DFT results

Sn6Mn6Tb in P6/mmm, hexagonal | r2SCAN | unit cell volume (13 atoms): 256.0 Å³
IrRu3 in P63/mmc, hexagonal | PBEsol | cell volume (8 atoms): 107.8 Å³
Mo2Ag6O7ClF3 in P3m1, trigonal | r2SCAN | volume of the unit cell (Z = 1): 283.5 Å³
Pd5B2 in C2/c, monoclinic | r2SCAN | unit cell volume: 347.8 Å³ | number of atoms in the cell: 28
ZrInGa2 in I-4m2 | SCAN | volume of the unit cell: 149.2 Å³ | number of formula units Z: 2
Mg5CdTe6 in P3m1, trigonal | r2SCAN | unit cell volume (12 atoms): 407.6 Å³
FeMnNbSc in P42/mmc, tetragonal | PBEsol | unit cell volume (8 atoms): 112.8 Å³
Lu3MgN in Pm-3m, cubic | MACE-MPA-0 (machine-learned potential) | cell volume: 105.0 Å³ | number of formula units Z: 1